* HfTiO6 (Pm): r2SCAN+D3(BJ) lowest zone-centre optic mode frequency (negative when imaginary) 140.8 1/cm
* BaO₃Sb (R3, #146): DFT-HSE06 lowest zone-centre optic mode frequency (negative when imaginary) -107.1 1/cm